First-principles data

When monoclinic Nb1 Ni2 Se3 (space group P21/m, #11) is calculated with r²SCAN+DMFT at 600 K with a fixed double counting, the DMFT magnetic-ion character of the band-edge states (lesser of the two edge values, 0 if there is no gap or a broad band defines it) is 0.00 %.